Calculated properties

cubic plutonium sesquicarbide (I-43d, no. 220) was studied in r²SCAN, where its unit-cell volume equals 569.6 Å³ and its number of atoms in the cell equals 40.
rhombohedral MgBa2N6Ge6O6 (R-3, no. 148) was studied in GGA-PBEsol, where its unit-cell volume (hexagonal axes) equals 925.0 Å³ and its number of formula units Z equals 3.
monoclinic Cu3AsS2Se2 (C2, no. 5) was studied in MACE-MPA-0 (machine-learned potential), where its unit-cell volume (16 atoms) equals 325.4 Å³.
calcite-type gallium borate was studied in r2SCAN+rVV10, where its unit-cell volume (hexagonal axes) equals 255.3 Å³ and its number of formula units Z equals 6.
Within r2SCAN+rVV10, monoclinic AgY4Te2Se (P2/m, no. 10) is found to have a unit-cell volume (8 atoms) of 216.1 Å³.
monoclinic GaNi4Y4 (C2/m, no. 12) was studied in r²SCAN, where its unit-cell volume equals 345.3 Å³ and its number of atoms in the cell equals 18.
Within GGA-PBE, Li4Sr3PbN4 (I-42m) is found to have a unit-cell volume of 432.7 Å³ and a number of formula units Z of 2.
Within GGA-PBE, MoSi2-type Au2Al (I4/mmm, no. 139) is found to have a unit-cell volume of 100.9 Å³ and a number of formula units Z of 2.
Within r²SCAN, orthorhombic Au5RbCs4 (Cmcm, no. 63) is found to have a unit-cell volume of 1572 Å³ and a number of atoms in the cell of 40.
tetragonal Co2TaMg (P4/mmm, no. 123) was studied in GGA-PBEsol, where its unit-cell volume equals 55.39 Å³, its number of atoms in the cell equals 4 and its volume per atom equals 13.85 Å³.
Within GGA-PBEsol, orthorhombic Sn2ScSrSi2 (Amm2, no. 38) is found to have a unit-cell volume (Z = 2) of 273.1 Å³.
HfTi2Os3 (P4/mmm) was studied in r²SCAN, where its unit-cell volume equals 185.4 Å³, its number of formula units Z equals 2 and its volume per atom equals 15.45 Å³.
Within optB88-vdW, tetragonal SrLiNaSiO4 (I-4, no. 82) is found to have a unit-cell volume (16 atoms) of 193.4 Å³ and a volume per atom of 12.09 Å³.
Within r²SCAN, CdSn3Te4 (P4/mmm) is found to have a unit-cell volume (Z = 1) of 249.4 Å³.
Within r²SCAN, cubic AlCrVGe (F-43m, no. 216) is found to have a unit-cell volume (16 atoms) of 235.7 Å³ and a volume per atom of 14.73 Å³.
AgC2N3 (Pnma) was studied in PET-OMat-S (machine-learned potential) (remark: doubtful: it relaxed to a cell whose proportions differ from the given one's by over 8%), where its unit-cell volume equals 473.0 Å³ and its number of atoms in the cell equals 24.
C7H13Cl3HgN2 (Cc) was studied in r2SCAN+rVV10, where its unit-cell volume (104 atoms) equals 1210 Å³ and its volume per atom equals 11.63 Å³.
Within LDA, tetragonal LiNaK2Se2 (P-4m2, no. 115) is found to have a unit-cell volume (6 atoms) of 148.2 Å³.
hexagonal PtMoSe4 (P-6m2, no. 187) was studied in rVV10, where its unit-cell volume (6 atoms) equals 132.3 Å³.
Within r2SCAN+D3(BJ), Ti2WAl3 (P2/m) is found to have a unit-cell volume of 92.18 Å³ and a number of atoms in the cell of 6.
SrCu8P4 (I4/m) was studied in r²SCAN, where its unit-cell volume equals 386.4 Å³, its number of formula units Z equals 2 and its volume per atom equals 14.86 Å³.
Sc2Ir4SnGe (P4/nmm) was studied in r2SCAN+rVV10, where its unit-cell volume equals 250.8 Å³, its number of atoms in the cell equals 16 and its volume per atom equals 15.68 Å³.
Within GGA-PBEsol, monoclinic AlGa2P3 (Cm, no. 8) is found to have a unit-cell volume (24 atoms) of 485.3 Å³ and a volume per atom of 20.22 Å³.
Within PET-MAD-S 1.6 (machine-learned potential), tetragonal Sn2Tl2Ca2LiNa (P-4m2, no. 115) is found to have a unit-cell volume of 210.3 Å³ and a number of formula units Z of 1.
Within r²SCAN, rhombohedral TlPt2Fe6LaSb24 (R-3, no. 148) is found to have a unit-cell volume (hexagonal axes) of 2347 Å³ and a number of atoms in the cell of 102.
La3CuAl3Ge2 (P-62m) was studied in r²SCAN, where its unit-cell volume equals 203.8 Å³, its number of formula units Z equals 1 and its volume per atom equals 22.65 Å³.
alpha-Sn (Fd-3m) was studied in GGA-PBE, where its unit-cell volume equals 294.7 Å³ and its number of atoms in the cell equals 8.
Within r²SCAN, tetragonal potassium hexafluorotantalate (P42/mcm, no. 132) is found to have a unit-cell volume (Z = 2) of 268.0 Å³.
wurtzite SiGe (P63mc) was studied in GGA-PBEsol, where its unit-cell volume equals 84.82 Å³, its number of atoms in the cell equals 4 and its volume per atom equals 21.20 Å³.
Within r²SCAN, rhombohedral Ca4As2ClI (R-3m, no. 166) is found to have a unit-cell volume (hexagonal axes, 24 atoms) of 691.0 Å³.
B2AsSb (Aem2) was studied in GGA-PBEsol, where its unit-cell volume equals 501.5 Å³ and its number of formula units Z equals 8.
hexagonal Ni2PAs (P-6m2, no. 187) was studied in GGA-PBEsol, where its unit-cell volume equals 52.02 Å³ and its number of atoms in the cell equals 4.